Simulation summary

As2Se3 (Pnma), N on Se's site, site 4c at 0.21 0.25 0.31, in the growth that favours it most by r²SCAN+rVV10 with HSE06 band edges (remark: further charges may be stable; The perfect crystal gains by a distortion that a defect or a carrier set off in another calculation, so it is probably unstable at 0 K, and these numbers are for the undistorted form) -> defect formation enthalpy with the Fermi energy at midgap 2.38 eV
CuGaOS (P21/c), Cu-site Dy, defect formation energy minimized over growth conditions by r²SCAN with HSE06 band edges (remark: further charges may be stable) -> defect formation enthalpy with the Fermi energy at midgap 4.25 eV
ordered In0.25Ga0.75N (Cm), Ga interstitial, Δμ from equilibrium with the host's decomposition products by r²SCAN with HSE06 band edges (remark: further charges may be stable) -> defect formation enthalpy with the Fermi energy at midgap 4.62 eV
Bi2WO6 (Pca21), F on O's site, site 4a at 0.07 0.14 0.61, in the growth that favours it most by r²SCAN with HSE06 band edges -> defect formation enthalpy with the Fermi energy at midgap -0.86 eV
Sr4As2O (I4/mmm), O-site N, defect formation energy minimized over growth conditions by r²SCAN+rVV10 with HSE06 band edges (remark: further charges may be stable) -> defect formation enthalpy with the Fermi energy at midgap 0.30 eV
InGeSe (R-3m), Se-site I, defect formation energy minimized over growth conditions by r²SCAN+rVV10 with HSE06 band edges -> defect formation enthalpy with the Fermi energy at midgap 0.73 eV
W2MoSe2S4 (P-6m2), W-site Nb, defect formation energy minimized over growth conditions by r²SCAN+rVV10 with HSE06 band edges -> defect formation enthalpy with the Fermi energy at midgap -0.39 eV
Bi5O7(NO3) (P21/c), Bi-site Sn, 4e (0.3, 0.56, 0.41), μi from equilibrium with the host's decomposition phases by r²SCAN with HSE06 band edges -> defect formation enthalpy with the Fermi energy at midgap 2.52 eV
ordered MoSe1.5S0.5 (P3m1), Se-site F, under growth conditions most conducive to the defect, on the 1a site at (0, 0, 0.62) by r²SCAN+rVV10 with HSE06 band edges -> defect formation enthalpy with the Fermi energy at midgap 1.30 eV
MgZn3S4 (P-43m), S vacancy, in the growth that favours it most by r²SCAN with HSE06 band edges -> defect formation enthalpy with the Fermi energy at midgap 2.15 eV
PtSi3As2 (P1), As-site P, under growth conditions most conducive to the defect, on the 1a site at (0.94, 0.56, 0.59) by r²SCAN with HSE06 band edges -> defect formation enthalpy with the Fermi energy at midgap -0.02 eV
InPS4 (I-4), S-on-In antisite, defect formation energy minimized over growth conditions by r²SCAN with HSE06 band edges -> defect formation enthalpy with the Fermi energy at midgap 1.19 eV